Q: What does PET-MAD-S 1.6 (machine-learned potential) give for PdSi [P63/mmc] (at 3 GPa)?
A: The shear modulus (Hill average) is 48.91 GPa, the Young's modulus (Hill average) is 133.1 GPa, the enthalpy relative to the Pnma structure is 161.6 meV/atom and the Poisson's ratio (Hill average) is 0.360.

Task: estimate the PET-OMat-S (machine-learned potential) result for hexagonal SrCo3Ga2 [P6/mmm, no. 191].
Answer: shear modulus (Hill average) 50.37 GPa, Young's modulus (Hill average) 130.4 GPa, elastic constant C11 153.6 GPa, elastic constant C12 75.29 GPa, elastic constant C13 77.45 GPa and elastic constant C33 189.4 GPa

Task: estimate the MACE-MPA-0 (machine-learned potential) result for triclinic MgSc2SeSTe2 [P1, no. 1].
Answer: shear modulus (Hill average) 8.93 GPa, Young's modulus (Hill average) 23.46 GPa, Poisson's ratio (Hill average) 0.314, longitudinal speed of sound in a polycrystal 3.078 km/s, transverse speed of sound in a polycrystal 1.604 km/s and elastic Debye temperature 166.9 K

Q: What does PET-OMAD-S (machine-learned potential) give for monoclinic TaNbC [Cm, no. 8]?
A: The shear modulus (Hill average) is 121.6 GPa, the Young's modulus (Hill average) is 313.1 GPa, the highest zone-centre vibration of the computed cell is 668.5 cm⁻¹, the energy of mixing from Nb2C and Ta2C in the P-31m structure is -4.770 meV/atom, the Poisson's ratio (Hill average) is 0.287 and the longitudinal speed of sound in a polycrystal is 5.943 km/s.

Task: estimate the PET-MAD-S 1.6 (machine-learned potential) result for Sc6IrAs2 [P-62m].
Answer: shear modulus (Hill average) 40.76 GPa, Young's modulus (Hill average) 105.0 GPa, elastic constant C11 141.8 GPa, elastic constant C12 73.94 GPa, elastic constant C13 58.28 GPa and elastic constant C33 99.04 GPa

Task: estimate the MACE-MPA-0 (machine-learned potential) result for rhombohedral Ir3GaB [R-3m, no. 166].
Answer: shear modulus (Hill average) 83.00 GPa, Young's modulus (Hill average) 220.2 GPa, elastic constant C11 395.3 GPa, elastic constant C12 188.5 GPa, elastic constant C13 113.0 GPa and elastic constant C33 318.0 GPa

Task: estimate the MACE-MPA-0 (machine-learned potential) result for rhombohedral strontium zinc oxide (SrZnO2) [R-3m, no. 166].
Answer: shear modulus (Hill average) 14.22 GPa, Young's modulus (Hill average) 39.59 GPa, elastic constant C11 83.39 GPa, elastic constant C12 35.88 GPa, elastic constant C13 42.74 GPa and elastic constant C33 168.8 GPa

Q: What does PET-OMat-S (machine-learned potential) give for Zn2N [P42/mnm]?
A: The shear modulus (Hill average) is 37.93 GPa, the Young's modulus (Hill average) is 100.9 GPa, the elastic constant C11 is 198.8 GPa, the elastic constant C12 is 81.25 GPa, the elastic constant C13 is 34.17 GPa and the elastic constant C33 is 198.0 GPa.

Q: What does PET-MAD-S 1.6 (machine-learned potential) give for tetragonal Mg4SSe2Te [I-42m, no. 121]?
A: The shear modulus (Hill average) is 17.55 GPa, the Young's modulus (Hill average) is 46.79 GPa, the elastic constant C11 is 60.41 GPa, the elastic constant C12 is 39.66 GPa, the elastic constant C13 is 40.07 GPa and the elastic constant C33 is 59.52 GPa.

Task: estimate the GGA-PBEsol result for rhombohedral Sn2Ge2SSe3 [R3m, no. 160] (remark: doubtful: it relaxed to a cell whose proportions differ from the given one's by over 8%).
Answer: shear modulus (Hill average) 17.26 GPa, Young's modulus (Hill average) 46.23 GPa, elastic constant C11 101.3 GPa, elastic constant C12 25.45 GPa, elastic constant C13 33.32 GPa and elastic constant C33 57.31 GPa

Q: What does GGA-PBEsol give for orthorhombic ordered HgSe0.6Te0.4 [Imm2, no. 44]?
A: The shear modulus (Hill average) is 13.91 GPa, the Young's modulus (Hill average) is 37.96 GPa, the Poisson's ratio (Hill average) is 0.364, the longitudinal speed of sound in a polycrystal is 2.853 km/s, the transverse speed of sound in a polycrystal is 1.318 km/s and the elastic Debye temperature is 140.7 K.

Q: What does MACE-MPA-0 (machine-learned potential) give for tetragonal WAl4 [I4/m, no. 87] (remark: doubtful: the cell is unstable against strain in DFT)?
A: The shear modulus (Hill average) is 94.90 GPa, the Young's modulus (Hill average) is 238.9 GPa, the elastic constant C11 is 266.7 GPa, the elastic constant C12 is 110.7 GPa, the elastic constant C13 is 125.7 GPa and the elastic constant C33 is 228.8 GPa.

Q: What does Stillinger-Weber (force field) give for tetragonal ordered ZnSe0.2Te0.8 [I-4m2, no. 119]?
A: The shear modulus (Hill average) is 23.71 GPa, the Young's modulus (Hill average) is 62.76 GPa, the elastic constant C11 is 92.94 GPa, the elastic constant C12 is 39.13 GPa, the elastic constant C13 is 46.70 GPa and the elastic constant C33 is 83.15 GPa.

Q: What does PET-OMat-S (machine-learned potential) give for Ba2Au4ZnGe3 [P-4m2]?
A: The shear modulus (Hill average) is 21.17 GPa, the Young's modulus (Hill average) is 56.91 GPa, the elastic constant C11 is 97.02 GPa, the elastic constant C12 is 28.96 GPa, the elastic constant C13 is 53.04 GPa and the elastic constant C33 is 86.18 GPa.

Task: estimate the PET-MAD-S 1.6 (machine-learned potential) result for orthorhombic ordered Mg0.875Hg0.125O [Pmmm, no. 47].
Answer: shear modulus (Hill average) 93.06 GPa, Young's modulus (Hill average) 231.5 GPa, Poisson's ratio (Hill average) 0.244, longitudinal speed of sound in a polycrystal 7.313 km/s, transverse speed of sound in a polycrystal 4.256 km/s and elastic Debye temperature 650.9 K

Task: estimate the MACE-MPA-0 (machine-learned potential) result for tetragonal YFe2SiP [I4mm, no. 107].
Answer: shear modulus (Hill average) 85.03 GPa, Young's modulus (Hill average) 211.1 GPa, elastic constant C11 251.1 GPa, elastic constant C12 76.35 GPa, elastic constant C13 94.30 GPa and elastic constant C33 196.8 GPa

Task: estimate the PET-OMat-S (machine-learned potential) result for tetragonal BaGaAlSe4 [P4/nbm, no. 125].
Answer: shear modulus (Hill average) 13.80 GPa, Young's modulus (Hill average) 35.17 GPa, elastic constant C11 41.58 GPa, elastic constant C12 16.50 GPa, elastic constant C13 13.24 GPa and elastic constant C33 68.43 GPa

Q: What does PET-OMAD-S (machine-learned potential) give for cubic caesium cadmium chloride?
A: The shear modulus (Hill average) is 16.30 GPa, the Young's modulus (Hill average) is 42.04 GPa, the elastic constant C11 is 63.18 GPa, the elastic constant C12 is 18.31 GPa, the elastic constant C44 is 13.14 GPa and the Poisson's ratio (Hill average) is 0.289.

Q: What does GGA-PBEsol give for orthorhombic YScN2 [Pmmn, no. 59]?
A: The shear modulus (Hill average) is 139.2 GPa, the Young's modulus (Hill average) is 334.9 GPa, the Poisson's ratio (Hill average) is 0.203, the longitudinal speed of sound in a polycrystal is 8.416 km/s, the transverse speed of sound in a polycrystal is 5.136 km/s and the elastic Debye temperature is 723.1 K.

Q: What does GGA-PBEsol give for Sr7CaN4 [R3m]?
A: The shear modulus (Hill average) is 11.54 GPa, the Young's modulus (Hill average) is 30.46 GPa, the elastic constant C11 is 78.01 GPa, the elastic constant C12 is 23.82 GPa, the elastic constant C13 is 4.69 GPa and the elastic constant C33 is 45.80 GPa.

Q: What does PET-OMat-S (machine-learned potential) give for SrLuFe2O5 [P4/mmm]?
A: The shear modulus (Hill average) is 59.20 GPa, the Young's modulus (Hill average) is 152.4 GPa, the elastic constant C11 is 233.1 GPa, the elastic constant C12 is 150.8 GPa, the elastic constant C13 is 63.85 GPa and the elastic constant C33 is 136.6 GPa.

Q: What does MACE-MPA-0 (machine-learned potential) give for monoclinic AgPbBi [C2/m, no. 12]?
A: The shear modulus (Hill average) is 7.98 GPa, the Young's modulus (Hill average) is 22.52 GPa, the Poisson's ratio (Hill average) is 0.410, the longitudinal speed of sound in a polycrystal is 2.314 km/s, the transverse speed of sound in a polycrystal is 0.903 km/s and the elastic Debye temperature is 98.50 K.

Q: What does GGA-PBEsol give for monoclinic Ca2VO3 [C2/m, no. 12]?
A: The shear modulus (Hill average) is 93.13 GPa, the Young's modulus (Hill average) is 229.3 GPa, the largest spin moment on one atom is 2.072 μB, the Poisson's ratio (Hill average) is 0.231, the longitudinal speed of sound in a polycrystal is 7.960 km/s and the transverse speed of sound in a polycrystal is 4.708 km/s.